First-principles data

Within r2SCAN+U, MgTi8O16 (space group P1, #1) is found to have an energy above the ground-state hull of 56 meV atom⁻¹ and a ρ_calc of 4.07 g cm⁻³.
Within HSE06 + SOC, conduction-band electrons in ordered Bi2Te2.5Se0.5 (space group C2/m, #12) is found to have a S (600 K, doping 1e+18 cm⁻³) of -31 μV/K, a S (600 K, doping 1e+19 cm⁻³) of -32 μV/K, a S (600 K, doping 1e+20 cm⁻³) of -38 μV/K and a S (600 K, doping 1e+21 cm⁻³) of -46 μV/K.
Ca2InGe (space group P2_1/m, #11) was studied in r²SCAN (remark: metallic, and in good metals electrons carry most of the heat), where its Pugh's ratio B/G equals 1.45, its speed of longitudinal sound waves equals 4.53 km/s, its S-wave velocity V_S equals 2.72 km/s, its Debye-averaged speed of sound equals 3.01 km/s, its characteristic Debye temperature Θ equals 295 K and its lower limit of lattice thermal conductivity equals 0.60 W/mK.
Ag3Hg2Al3Te8 (space group P-4, #81) was studied in r2SCAN+rVV10, where its average volume per atom equals 31.3 Å³ per atom.